Mg2Pt9Ag [P4/mmm] by DFT-r2SCAN → energy above the convex hull 20 meV/atom, cohesive energy 5.21 eV atom⁻¹, density of states at the Fermi level 0.84 per eV per atom, bare Sommerfeld coefficient 23.8 mJ/(mol K²), ρ_calc 17.26 g/cm³, formation enthalpy with spin-orbit coupling -0.395 eV atom⁻¹
glassy lead bismuth gallium oxide (Bi/(Pb+Bi+Ga) = 0.35, Ga/(Pb+Bi+Ga) = 0.25) by r²SCAN+rVV10 (remark: a learned potential made the glass) → S_vib(300 K) 3.57 k_B per atom, ZPVE 50.6 meV/atom
TiMoPt2 [P4/mmm] by DFT-r2SCAN → energy above the convex hull 88 meV/atom, cohesive energy 6.07 eV atom⁻¹, density of states at the Fermi level 0.52 per eV per atom, bare Sommerfeld coefficient 4.88 mJ/(mol K²), ρ_calc 14.66 g/cm³, formation enthalpy with spin-orbit coupling -0.648 eV atom⁻¹
germanium(IV) nitride (Ge3N4) [P31c] by r²SCAN, quasi-harmonic to first order, at constant pressure, with the electrons' part, if any → heat capacity at constant pressure at 300 K (r2SCAN) 114.8 J/(mol K)